Calculated properties

Task: estimate the DFT-r2SCAN result for AgRhSe2 (R3m).
Answer: volume 20.8 Å³/atom

Q: What does DFT-r2SCAN give for Cr3GaMg2S8 (R-3m, No. 166) (at 600 kelvin)?
A: The lattice thermal conductivity within one 100 nm grain (a) is 3.2 W/(m K), the lattice thermal conductivity within one 100 nm grain (b) is 3.2 W/(m K) and the lattice thermal conductivity within one 100 nm grain (c) is 3.0 W/(m K).

Q: What does r2SCAN+U give for Fe2O4Ti (C2/c, No. 15)?
A: The rms displacement at 298 K (O, a) is 0.080 Å, the rms displacement at 298 K (O, b) is 0.078 Å and the rms displacement at 298 K (O, c) is 0.080 Å.

Q: What does N12 give for Ga2Pt3Zn (P4/mmm, No. 123)?
A: The volume is 14.5 Å³/atom.

Task: estimate the r2SCAN+U result for Rb5UO5 (C2/m).
Answer: daylight through a 10 nm film 90 %, width of hyperbolic range 0.89 eV and mean interband ε2 from 800 to 2500 nm 0.40

Task: estimate the DFT-r2SCAN result for Sr4MgZn2 (R-3m).
Answer: interband ε2 (0.5 eV) 107, interband ε2 (0.75 eV) 48, interband ε2 (1 eV) 23, interband ε2 (1.25 eV) 13, interband ε2 (1.5 eV) 8.9 and interband ε2 (2 eV) 7.5

Q: What does DFT-r2SCAN give for Ca3O7Si2 (Ima2, No. 46) (at 600 kelvin)?
A: The frequency below which heat is carried (50%) is 64 cm-1 and the frequency below which heat is carried (90%) is 190 cm-1.

Q: What does r2SCAN+DMFT at 600 K with a fixed double counting, paramagnetic give for Al3Mn2 (I4/mmm, No. 139) (double counting: fixed, bands: r2scan, kelvin: 600)?
A: The paramagnet's gap by DMFT is 0.0 eV, the paramagnet's largest lasting local moment along one axis by DMFT is 2.30 μB and the largest instantaneous local moment along one axis by DMFT is 2.78 μB.
Measurements on Al3Mn2 (phase not stated) find a band gap of 0 eV (metallic, no gap).

Task: estimate the DFT-r2SCAN result for Ir3Sc5 (P63/mcm, No. 193).
Answer: volume 19.1 Å³/atom

Q: What does DFT-HSE06 give for Be on Y's site in amorphous Y2O3 (mean over sites) (remark: this method missed its lab check; a learned potential made the glass)?
A: The vertical level above valence band (charge 0 to -1) is 2.60 eV and the vertical level below conduction band (charge 0 to -1) is 2.60 eV.

Q: What does DFT-HSE06 give for the tin–lithium complex (Sn_Ga–Li_Ga) in wurtzite GaN (remark: another spin is within 0.1 eV)?
A: The net spin moment (charge +1) is 0 μB.

Q: What does DFT-r2SCAN give for Ca2P4PuU (P2/m, No. 10)?
A: The magnetisation is 0.36 T and the spin polarisation at Fermi level is 100 %.

Q: What does PET-OMat-S (machine-learned potential) give for C3Si4Sn3 (R3m, No. 160)?
A: The lowest optical phonon at the zone centre (negative if imaginary) is 52.78 cm⁻¹.

Task: estimate the r2SCAN+rVV10 result for C12H18N2O2 (P21/c, No. 14).
Answer: formation energy -0.24 eV/atom

Q: What does DFT-r2SCAN give for L1₀-ordered AgAu?
A: The electron phonon coupling lambda is 0.18, the three lowest branches share of lambda is 63 %, the superconducting temperature is 0.00 K, the superconducting temperature anisotropic is 0.00 K, the Sommerfeld coefficient with phonon enhancement is 1.4 mJ/(K² mol of formula units) and the states of both spins at Fermi level is 0.26 per eV per atom.

Q: What does DFT-r2SCAN give for a beryllium divacancy (V_Be–V_Be) in wurtzite BeO (P63mc, No. 186) (remark: v_Be–v_Be(-4) may not be converged; v_Be–v_Be can rearrange into a lower defect)?
A: The binding energy (positive if they attract) (v_Be(-2) + v_Be(-2) → v_Be–v_Be(-4)) is -2.24 eV.

Q: What does DFT-r2SCAN give for Ba3Pt2Sr2 (C2/m, No. 12)?
A: The energy above hull is 58 meV/atom, the cohesive energy is 3.59 eV/atom, the density is 5.92 g/cm³ and the formation energy with spin-orbit coupling is -0.548 eV/atom.

Q: What does r2SCAN+D3(BJ)-ATM give for AsGaInP (P-4m2, No. 115) (+1.5% axial strain along [001] at fixed cross-section)?
A: The energy relative to the unstrained cell is 1.858 meV/atom and the uniaxial stress, positive in tension is 1.647 GPa.

Task: estimate the PET-OMAD-S (machine-learned potential) result for BaHg2Sb2Sr (P-3m1, No. 164) (P = 6 GPa).
Answer: volume 26.7 Å³/atom

Task: estimate the DFT-r2SCAN result for BaIn2Sr (P4/mmm, No. 123).
Answer: electrons per atom (filled shells, Ba 5p) 6.0, band centre from the Fermi level (filled shells, Ba 5p) -14.17 eV, electrons per atom (filled shells, In 5s) 1.6, band centre from the Fermi level (filled shells, In 5s) -5.07 eV, electrons per atom (filled shells, In 5p) 2.6 and band centre from the Fermi level (filled shells, In 5p) -1.11 eV

Task: estimate the DFT-PBEsol result for HRbSeZn (R-3m, No. 166).
Answer: formation energy -0.61 eV/atom

Q: What does DFT-r2SCAN give for ScPt2Zn2Ga2 (R-3m)?
A: The unscreened plasma energy of free electrons is 5.52 eV, the least unscreened plasma energy over polarisations is 3.46 eV, the lowest plasmon is 14.22 eV, the plasmonic quality −ε1/ε2 at 633 nm is 0.03, the sunlight absorbed by an opaque piece is 38 % and the daylight through a 10 nm film is 26 %.

Q: What does r2SCAN+rVV10 give for Br5Cs3Zn (I4/mcm, No. 140)?
A: The highest phonon frequency is 231 cm-1, the highest longitudinal phonon frequency at gamma is 231 cm-1, the mean phonon frequency is 83 cm-1, the Debye temperature of the mean phonon frequency is 159 K, the widest phonon gap is 77 cm-1 and the zero point energy is 15.4 meV/atom.

Q: What does rVV10 give for Sn2SiS3Se3 (P3m1)?
A: The bulk modulus is 36 GPa.